First-principles data

Formula; Symmetry; Theory; Result
orthorhombic Ba2SrPt; #65; r2SCAN+rVV10; "exfoliation energy 29.3 meV/Å²; exfoliation energy 201 meV/atom; exfoliation energy from a better stacking 35.6 meV/Å²; layer states at Fermi level 1.06 per eV per atom; layer work function 2.23 eV"
AuAlS2; Cmme; r2SCAN+rVV10; "exfoliation energy 16.4 meV/Å²; exfoliation energy 87 meV/atom; exfoliation energy without relaxing the layer 19.7 meV/Å²; layer ionisation energy 6.49 eV"
orthorhombic BaRuSi; #63; r2SCAN+rVV10; "exfoliation energy 26.5 meV/Å²; exfoliation energy 80 meV/atom; exfoliation energy from a better stacking 29.0 meV/Å²; layer states at Fermi level 0.38 per eV per atom; layer work function 2.47 eV"
monoclinic SrVI4; #12; r2SCAN+U+rVV10; "exfoliation energy 11.4 meV/Å²; exfoliation energy 65 meV/atom; layer ionisation energy 6.11 eV"
trigonal TaTe2; #164; r2SCAN+rVV10; "exfoliation energy 24.1 meV/Å²; exfoliation energy 95 meV/atom; layer states at Fermi level 0.48 per eV per atom; layer work function 4.50 eV; layer net moment 0.35 μB per formula unit"
PtAuSe4; C2/m; r2SCAN+rVV10; "exfoliation energy 34.4 meV/Å²; exfoliation energy 145 meV/atom; exfoliation energy without relaxing the layer 45.6 meV/Å²; layer states at Fermi level 0.35 per eV per atom; layer work function 5.28 eV"